First-principles data

| crystal | symmetry | method | remark | result |
|---|---|---|---|---|
| α-Ga4GeO8 | C2/m | PET-MAD-S 1.6 (machine-learned potential) | - | unit cell volume 282.8 Å³; number of atoms in the cell 26; volume per atom 10.88 Å³ |
| HfIn5Pt4 | #12 | r²SCAN | - | unit cell volume 404.5 Å³; number of formula units Z 2 |
| Ag2SbTeSe4 | C2/c | r²SCAN | - | unit cell volume 776.6 Å³; number of formula units Z 4 |
| germanium carbide (GeC) | #166 | RPBE | - | unit cell volume (hexagonal axes, Z = 6) 154.3 Å³; volume per atom 12.86 Å³ |
| chalcopyrite MgSb2Sn | - | HSE06 | - | unit cell volume (Z = 4) 554.3 Å³; volume per atom 34.64 Å³ |
| Hf9Ni11 | #87 | r²SCAN | - | unit cell volume 614.4 Å³; number of atoms in the cell 40 |
| RbBF4 | Cmcm | PET-MAD-S 1.6+D3(BJ) (machine-learned potential) | - | unit cell volume 419.2 Å³; number of atoms in the cell 24 |
| B2 CuY | - | PET-OMAD-S (machine-learned potential) | - | unit cell volume (2 atoms) 40.14 Å³ |
| Mg2Pb2Zn | #13 | PBEsol | - | unit cell volume (10 atoms) 250.4 Å³; volume per atom 25.04 Å³ |
| Ni2Sb2Zr | #139 | PET-OMat-S (machine-learned potential) | - | unit cell volume 182.5 Å³; number of formula units Z 2; volume per atom 18.25 Å³ |
| ScZr2Bi | Cmcm | r²SCAN | - | unit cell volume 390.4 Å³; number of formula units Z 4 |
| CdO3Sn2 | #11 | rev-vdW-DF2 | doubtful: two programs disagree under rev-vdW-DF2 | unit cell volume 214.1 Å³; number of atoms in the cell 12; volume per atom 17.85 Å³ |
| BF3Hg2O | #11 | r2SCAN+rVV10 | - | unit cell volume 223.0 Å³; number of formula units Z 2 |
| CN2TiW2 | #187 | r²SCAN | - | unit cell volume (6 atoms) 60.37 Å³; volume per atom 10.06 Å³ |
| L12 FeNi3 | #221 | r²SCAN | - | unit cell volume 43.39 Å³; number of atoms in the cell 4; volume per atom 10.85 Å³ |
| Al2As8Be3Ge3 | #217 | PBEsol | - | unit cell volume 1311 Å³; number of atoms in the cell 64 |
| Hg2LiS4Tl | #121 | PBEsol | - | unit cell volume 390.2 Å³; number of formula units Z 2 |
| AgSSeY | #35 | PBEsol | - | unit cell volume 354.7 Å³; number of formula units Z 4 |
| HfO2 | Pa-3 | PBEsol | - | unit cell volume 134.7 Å³; number of atoms in the cell 12 |
| CrMo5Ta6 | #71 | PBEsol | - | unit cell volume (Z = 2) 384.4 Å³; volume per atom 16.02 Å³ |
| magnesium nitride (Mg3N2) | #194 | r²SCAN | - | unit cell volume 125.1 Å³; number of formula units Z 2; volume per atom 12.51 Å³ |
| CrN2TiW2 | #99 | OFR2 | - | unit cell volume (6 atoms) 66.23 Å³ |
| Sb3Sc2Y | #71 | MACE-MPA-0 (machine-learned potential) | - | unit cell volume (Z = 2) 324.6 Å³; volume per atom 27.05 Å³ |
| LiP4 | C2/m | r²SCAN | - | unit cell volume 395.6 Å³; number of formula units Z 4 |
| MnPtRh3 | #11 | PBEsol | not the ground state | unit cell volume 135.6 Å³; number of formula units Z 2 |
| As2Ba2Ca | #36 | PBEsol | - | unit cell volume (20 atoms) 693.9 Å³ |
| BiO10TaV2 | #6 | MACE-MPA-0 (machine-learned potential) | - | unit cell volume 201.1 Å³; number of formula units Z 1 |
| Cl5Pb2Rb | #14 | rev-vdW-DF2 | - | unit cell volume (32 atoms) 899.2 Å³; volume per atom 28.10 Å³ |
| CaCu3O4 | #65 | r2SCAN+rVV10 | - | unit cell volume 188.6 Å³; number of formula units Z 2 |
| GeSiTe3 | P-31m | r2SCAN+D4 | - | unit cell volume (10 atoms) 292.6 Å³ |
| TaWTe4 | P-6m2 | rev-vdW-DF2 | - | unit cell volume (6 atoms) 157.3 Å³; volume per atom 26.21 Å³ |
| LaN4Sr | #123 | r²SCAN | - | unit cell volume (Z = 1) 88.74 Å³; volume per atom 14.79 Å³ |